First-principles data

With r²SCAN, we obtain for BiMnS2Br (C2/m) an absolute value of eQV_zz/h at the bromine nucleus of 85.2 MHz and a Br NQR frequency ν_NQR (highest line) of 42.8 MHz.
With r²SCAN, we obtain for tetragonal NiTcLaSi2 (I-4m2, #119) an absolute value of eQV_zz/h at the technetium nucleus of 1.33 MHz, a Tc NQR frequency ν_NQR (highest line) of 0.222 MHz, a V_zz at the Ni nucleus of -0.58 ×10²¹ V/m², an electric field gradient asymmetry η at the nickel nucleus of 0.00, an absolute value of eQV_zz/h at the nickel nucleus of 2.29 MHz and a Ni NQR frequency ν_NQR (highest line) of 1.14 MHz.
With r²SCAN, we obtain for cubic Pd4Ca3Si4 (I-43m, #217) an absolute value of eQV_zz/h at the palladium nucleus of 14.6 MHz, a Pd NQR frequency ν_NQR (highest line) of 4.39 MHz, a V_zz at the Si nucleus of -4.06 ×10²¹ V/m² and an electric field gradient asymmetry η at the silicon nucleus of 0.00.
With r²SCAN+rVV10, we obtain for hexagonal Ge2Sb2Te5 an absolute value of eQV_zz/h at the antimony nucleus of 37.6 MHz and a Sb NQR frequency ν_NQR (highest line) of 11.3 MHz.
Calculations on hexagonal Zn3MnSc2 (P6_3/mmc, #194) with r²SCAN yield an absolute value of eQV_zz/h at the zinc nucleus of 7.60 MHz and a Zn NQR frequency ν_NQR (highest line) of 2.17 MHz.
Calculations on orthorhombic GaNaK2As2 (Ibam, #72) with r²SCAN+rVV10 yield an absolute value of eQV_zz/h at the sodium nucleus of 2.64 MHz, a Na NQR frequency ν_NQR (highest line) of 1.33 MHz, a V_zz at the Ga nucleus of 0.44 ×10²¹ V/m², an electric field gradient asymmetry η at the gallium nucleus of 0.05, an absolute value of eQV_zz/h at the gallium nucleus of 1.80 MHz and a Ga NQR frequency ν_NQR (highest line) of 0.903 MHz.
With r²SCAN+rVV10, we obtain for trigonal HfNaKCl6 (P-31c, #163) an absolute value of eQV_zz/h at the sodium nucleus of 0.565 MHz, a Na NQR frequency ν_NQR (highest line) of 0.283 MHz, a V_zz at the Hf nucleus of -0.81 ×10²¹ V/m², an electric field gradient asymmetry η at the hafnium nucleus of 0.00, an absolute value of eQV_zz/h at the hafnium nucleus of 65.9 MHz and a Hf NQR frequency ν_NQR (highest line) of 14.1 MHz.
With r²SCAN+rVV10, we obtain for tetragonal HfK2I2Br4 (I4/mmm, #139) an absolute value of eQV_zz/h at the hafnium nucleus of 1202 MHz, a Hf NQR frequency ν_NQR (highest line) of 258 MHz, a V_zz at the I nucleus of 19.4 ×10²¹ V/m², an electric field gradient asymmetry η at the iodine nucleus of 0.00, an absolute value of eQV_zz/h at the iodine nucleus of 322 MHz and an I NQR frequency ν_NQR (highest line) of 96.6 MHz.
Calculations on orthorhombic Al2Ca5Ge2N8 (Pbcn, #60) with r²SCAN yield an absolute value of eQV_zz/h at the germanium nucleus of 52.6 MHz and a Ge NQR frequency ν_NQR (highest line) of 8.34 MHz.
Calculations on orthorhombic Cr2AlYSr2O7 (Ima2, #46) with r²SCAN+U yield an absolute value of eQV_zz/h at the chromium nucleus of 14.4 MHz and a Cr NQR frequency ν_NQR (highest line) of 7.24 MHz.
Calculations on monoclinic TaZr3Sc2N6 (C2/m, #12) with r²SCAN yield an absolute value of eQV_zz/h at the tantalum nucleus of 361 MHz and a Ta NQR frequency ν_NQR (highest line) of 75.6 MHz.
Calculations on triclinic C12H8Cl5NO (P-1, #2) with r²SCAN+rVV10 yield an absolute value of eQV_zz/h at the nitrogen nucleus of 3.61 MHz and a N NQR frequency ν_NQR (highest line) of 2.82 MHz.